DFT results

According to HSE06+D3, InCl2Br (space group C2/m) has a cell volume (16 atoms) of 467.6 Å³ and a volume per atom of 29.22 Å³. According to r2SCAN+rVV10, elpasolite Cs2NaLaI6 has a volume of the conventional unit cell (40 atoms) of 1886 Å³. According to DFT (r2SCAN), aluminum oxide (Al3O5) (space group P-1) has a volume of the unit cell (64 atoms) of 617.0 Å³. According to DFT (PBEsol), Li2SeO4 (space group P4122) has a unit cell volume of 273.1 Å³ and a number of atoms in the cell of 28. At the r2SCAN+rVV10 level, C5H3ClCuNS (space group P21/c) shows a unit cell volume (Z = 4) of 565.9 Å³. According to DFT (PBEsol), cadmium iridium fluoride (CdIrF6) (space group R-3) has a unit cell volume (hexagonal axes) of 339.1 Å³ and a number of formula units Z of 3. At the PET-OMat-S (machine-learned potential) level, titanium tungsten oxide (TiWO5) (space group Pmn21) shows a unit-cell volume (Z = 2) of 190.0 Å³. According to PET-OMat-S (machine-learned potential), intermetallic Fe4Pd (space group I4/mmm) has a unit cell volume of 126.5 Å³ and a number of atoms in the cell of 10. According to DFT (LDA), bismuth oxide (BiO2) (space group I41/amd) has a volume of the unit cell (12 atoms) of 213.7 Å³. According to hybrid DFT (HSE06), intermetallic Al2WMo (space group P4mm) has a volume of the conventional unit cell of 60.85 Å³ and a number of formula units Z of 1. According to hybrid DFT (HSE06), SrPbPt2F12 (space group R-3m) has a volume of the conventional unit cell (hexagonal axes, Z = 3) of 661.8 Å³. According to PET-OMat-S (machine-learned potential), CaCu2AsSb (space group P3m1) has a cell volume (Z = 1) of 107.9 Å³. At the DFT (r2SCAN) level, MoSeO5 (space group Cm) shows a unit-cell volume of 469.8 Å³ and a number of formula units Z of 4. According to N12, barium zirconium selenide (BaZrSe3) (space group I4/mcm) has a cell volume of 549.1 Å³ and a number of formula units Z of 4. At the DFT (r2SCAN) level, intermetallic Sc2ZnAl (space group Pmma) shows a unit-cell volume of 150.8 Å³, a number of atoms in the cell of 8 and a volume per atom of 18.85 Å³. According to DFT (r2SCAN), Ti3Cd2Al (space group P4mm) has a cell volume of 107.7 Å³ and a number of atoms in the cell of 6.